| Formula | Space group | Case | Functional | Remark | Result |
|---|---|---|---|---|---|
| HfSiO4 | I41/amd | P on Si's site | PBE0 | - | (+/-) transition level above the valence band 6.12 eV |
| In1 Li1 Mo3 O8 | P3m1 | vacant O site (Va<sub>O</sub>), 3d site at (0.16, 0.84, 0.78) | r2SCAN with HSE06 band edges | - | (2+/+) double donor level above the valence band 1.00 eV; (2+/+) double donor level below the conduction band 1.68 eV; (+/0) donor level above the valence band 1.07 eV; (+/0) donor level below the conduction band 1.61 eV; (0/-) acceptor level above the valence band 2.12 eV; (0/-) acceptor level below the conduction band 0.56 eV |
| stannite CuZn<sub>2</sub>GaSe<sub>4</sub> | - | Si substitutional on Ga (Si<sub>Ga</sub>) | r2SCAN with HSE06 band edges | - | (+/0) donor level above the valence band 1.78 eV; (+/0) donor level below the conduction band 0.02 eV |
| Ag2CdGeTe3Se | Cm | In on Cd's site | DD-RSH-CAM | - | (+/0) donor level above the valence band 0.77 eV; (+/0) donor level below the conduction band 0.01 eV |
| hafnium(IV) nitride | C2/m | Nb substitutional on Hf (Nb<sub>Hf</sub>), Wyckoff position 4i (0.23, 0, 0.73) | HSE06 | further charges may be stable | (+/0) donor level above the valence band 1.89 eV; (+/0) donor level below the conduction band 0.00 eV |
| 2H-molybdenum disulphide | P6<sub>3</sub>/mmc | vacancy-Ti pair (Va<sub>Mo</sub>–Ti<sub>Mo</sub>) | HSE06 | - | (0/-) acceptor level above the valence band 0.01 eV; (0/-) acceptor level below the conduction band 1.42 eV |
| M-yttrium tantalate | C2/c | Ta antisite on the Y site (Ta<sub>Y</sub>) | r2SCAN with HSE06 band edges | - | (2+/+) double donor level above the valence band 3.98 eV; (2+/+) double donor level below the conduction band 1.73 eV; (+/0) donor level above the valence band 5.00 eV; (+/0) donor level below the conduction band 0.72 eV; (0/-) acceptor level above the valence band 5.07 eV; (0/-) acceptor level below the conduction band 0.64 eV |
| ZnSnSbAs | Cc | O on As's site | r2SCAN+rVV10 with HSE06 band edges | - | (+/0) donor level above the valence band 0.09 eV; (+/0) donor level below the conduction band 0.43 eV; (0/-) acceptor level above the valence band 0.09 eV; (0/-) acceptor level below the conduction band 0.43 eV |
| As4 Ca3 In2 | Pnnm | O substitutional on As (O<sub>As</sub>), at (x, y, z) = (0.26, 0.57, 0), Wyckoff 4g | r2SCAN+rVV10 with HSE06 band edges | - | (+/0) donor level above the valence band 0.47 eV; (+/0) donor level below the conduction band 0.41 eV; (0/-) acceptor level above the valence band 0.49 eV; (0/-) acceptor level below the conduction band 0.39 eV |
| C2H5NaO6P2Zn | P21/c | F on O's site, site 4e at 0.38 0.54 0.08 | HSE06 | - | (+/-) transition level above the valence band 3.92 eV; (+/-) transition level below the conduction band 2.66 eV |
| aluminium tantalate | I4<sub>1</sub>md | W substitutional on Ta (W<sub>Ta</sub>) | HSE06 | - | (+/0) donor level above the valence band 2.59 eV; (+/0) donor level below the conduction band 1.68 eV |
| ordered Cd<sub>0.5</sub>Zn<sub>0.5</sub>S | Pna2<sub>1</sub> | In substitutional on Cd (In<sub>Cd</sub>) | DD-RSH-CAM | further charges may be stable | (+/-) transition level above the valence band 3.28 eV; (+/-) transition level below the conduction band 0.05 eV |